DFT results

| Formula | Space group | Case | Functional | Lowest optical phonon frequency at Γ (imaginary shown as negative) [1/cm] |
|---|---|---|---|---|
| SbAsO4 | I41/a | - | r2SCAN | -96.74 |
| Fe2Sb2O7 | C2/m | on the lattice of Fe2As2O7 | PBEsol | -158.5 |
| ordered In0.25Al0.75P0.5Sb0.25As0.25 | No. 38 | under 4.5 GPa pressure | SG4 | -36.90 |
| In3GaAs3Sb | Pm | - | SOGGA | 28.30 |
| Zn5CdS4Se2 | No. 156 | - | Stillinger-Weber (force field) | 39.58 |
| wurtzite ZnS | - | - | r2SCAN | 71.91 |
| NbTiPb2O6 | No. 123 | - | HSE06 | -46.16 |
| Cr3N2 | R-3m | -1.6% uniaxial strain along [1-100] | r2SCAN | 162.0 |
| ordered NbSe1.5Te0.5 | No. 187 | - | r2SCAN+D3(BJ) | 12.95 |
| ordered Cd0.25Zn0.75Se | No. 115 | (110) biaxial strain, ε = -1.5% | r2SCAN | 43.70 |
| Nb4N5 | No. 87 | [100] axis strained uniaxially by +1.5% | r2SCAN | 115.9 |
| CdEu4Ba | No. 123 | - | PBEsol | 37.07 |